Simulation summary

[HSE] baddeleyite-type hafnia, N_O-F_O pair: net spin magnetic moment m_s at defect charge +5 = 1 μ_B, net spin magnetic moment m_s at defect charge +3 = 1 μ_B, net spin magnetic moment m_s at defect charge 0 = 0 μ_B, net spin magnetic moment m_s at defect charge -1 = 1 μ_B
[r²SCAN] In2Bi5O12 (C2/m): number of electrons in occupied 5p states per In atom = 0.7, occupied In 5p band centre relative to E_F = -3.63 eV, number of electrons in occupied 2p states per O atom = 4.9, occupied O 2p band centre relative to E_F = -2.63 eV
[r²SCAN+rVV10 shifted to the HSE06 gap] Ca5O6H2 (P-3m1): refractive index perpendicular to the c axis at 589 nm = 1.78, refractive index n in the crystallographic c direction at λ = 589 nm = 1.77
[r²SCAN+rVV10 with HSE06 band edges] Si3N4(10-10) (P63/m) contacted by MgAg(110) (Pm-3m) (remark: this method failed a lab check: a barrier's change between two metals on one substrate): barrier height Φ_Bn = 3.89 eV, barrier height Φ_Bp = 1.90 eV
[r²SCAN+rVV10] amorphous C49H24Si17N10 (density 1.893 g/cm³) (remark: a learned potential made the glass): minimum thermal conductivity κ_min at 300 K from the Cahill model = 1.5 W/m-K, Cahill–Pohl κ_min in the high-temperature limit = 2.0 W/m-K, longitudinal acoustic velocity = 8.06 km s⁻¹, transverse sound velocity v_t = 4.73 km s⁻¹
[r²SCAN+rVV10] ZnBiCsTe3 (Cmcm): mean on-site force constant Φ_ii of Cs = 24 N/m, mean on-site force constant Φ_ii of Bi = 77 N/m, mean on-site force constant Φ_ii of Zn = 68 N/m, mean on-site force constant Φ_ii of Te = 73 N/m
[GGA-PBEsol] Zr2MgN (R3m), (11-20) slab, thickness t = 9.8 Å: density of electronic states g(E) within roughly 0.2 eV on either side of the Fermi level = 0.795 states/eV per atom
[r²SCAN+U] LiCoCO7P (P21): mean Bader charge on lithium atoms = 0.92 e, mean Bader charge on cobalt atoms = 1.74 e, mean Bader charge on carbon atoms = 2.39 e, mean Bader charge on phosphorus atoms = 3.88 e, mean Bader charge on oxygen atoms = -1.28 e
[r²SCAN] Ruddlesden–Popper Ta2SrK2O7: magnitude of the Sr quadrupole coupling constant = 7.85 MHz, highest NQR transition frequency for Sr = 1.31 MHz, principal component of the electric field gradient at the tantalum site = -19.0 ×10²¹ V/m², Ta-site field-gradient asymmetry parameter = 0.00, magnitude of the Ta quadrupole coupling constant = 1458 MHz, highest NQR transition frequency for Ta = 312 MHz
[r²SCAN+U+rVV10] FeNa5Cl8 (Cmmm): Fe–Cl nearest-neighbor distance = 2.40 Å, Na–Cl nearest-neighbor distance = 2.71 Å
[r²SCAN] Cu3PdY2Ge4 (P-4m2): elastic stiffness constant C11 = 153 GPa, elastic stiffness constant C12 = 78.4 GPa, elastic stiffness constant C13 = 97.4 GPa, elastic stiffness constant C33 = 163 GPa, elastic stiffness constant C44 = 35.5 GPa, elastic stiffness constant C66 = 43.8 GPa
[r²SCAN] InRuMg2 (Imm2): number of electrons in occupied 4d states per Ru atom = 7.9, occupied Ru 4d band centre relative to E_F = -1.73 eV, number of electrons in occupied 5s states per In atom = 1.4, occupied In 5s band centre relative to E_F = -6.31 eV, number of electrons in occupied 5p states per In atom = 3.0, occupied In 5p band centre relative to E_F = -3.00 eV